{"formula": "rhombohedral Bi2Te3", "sg": "R-3m", "xc": "DFT (r2SCAN)", "conventional cell volume (hexagonal axes) [Å³]": 506.3, "number of atoms in the cell": 15}
{"formula": "Y-Co-Ag-Au compound Y6Co4AgAu", "sg": "I4/mmm", "xc": "hybrid DFT (HSE06)", "remark": "doubtful", "conventional cell volume [Å³]": 518.2, "number of atoms in the cell": 24}
{"formula": "Cu2FeGeTe4", "sg": "I-42m", "xc": "r²SCAN+rVV10", "conventional cell volume [Å³]": 424.5, "number of formula units Z": 2}
{"formula": "chalcopyrite MgSnAs2", "xc": "DFT (PBEsol)", "conventional cell volume (16 atoms) [Å³]": 441.1}
{"formula": "InAuO2", "sg": "P63/mmc", "xc": "N12", "conventional cell volume [Å³]": 117.0, "number of formula units Z": 2, "volume per atom [Å³]": 14.62}
{"formula": "Hg3SeTe2", "sg": "P3m1", "xc": "DFT (PBEsol)", "conventional cell volume (6 atoms) [Å³]": 195.8, "volume per atom [Å³]": 32.63}
{"formula": "K3Na3O2S", "sg": "Cm", "xc": "DFT (PBEsol)", "conventional cell volume (18 atoms) [Å³]": 433.0}
{"formula": "MoRu2Ni", "sg": "P4/mmm", "xc": "r²SCAN+rVV10", "conventional cell volume [Å³]": 52.48, "number of formula units Z": 1}
{"formula": "V3S4 (trivanadium tetrasulfide)", "sg": "C2/m", "xc": "r²SCAN+rVV10", "conventional cell volume [Å³]": 229.0, "number of atoms in the cell": 14}
{"formula": "ordered In0.5Ga0.5N", "sg": "R-3m", "xc": "DFT-LDA", "conventional cell volume (hexagonal axes, 12 atoms) [Å³]": 127.8, "volume per atom [Å³]": 10.65}
{"formula": "Ag16CuHg8Sn7Se8S24", "sg": "Cm", "xc": "r²SCAN+rVV10", "conventional cell volume [Å³]": 3156, "number of formula units Z": 2, "volume per atom [Å³]": 24.66}
{"formula": "Sr3VAsO8", "sg": "R3m", "xc": "TM", "conventional cell volume (hexagonal axes, Z = 3) [Å³]": 545.0}
{"formula": "Ti8TaWCo6", "sg": "I4/mmm", "xc": "hybrid DFT (HSE06)", "conventional cell volume [Å³]": 439.9, "number of atoms in the cell": 32}
{"formula": "TaRuN (tantalum ruthenium nitride)", "sg": "P4/nmm", "xc": "PET-OMAD-S (machine-learned potential)", "conventional cell volume [Å³]": 70.53, "number of atoms in the cell": 6, "volume per atom [Å³]": 11.76}
{"formula": "NbWSi2C4", "sg": "P3m1", "xc": "MACE-MPA-0 (machine-learned potential)", "conventional cell volume [Å³]": 95.15, "number of formula units Z": 1, "volume per atom [Å³]": 11.89}
{"formula": "PdRuF6 (palladium ruthenium fluoride)", "sg": "P3", "xc": "SevenNet-0 (machine-learned potential)", "conventional cell volume (Z = 3) [Å³]": 342.5}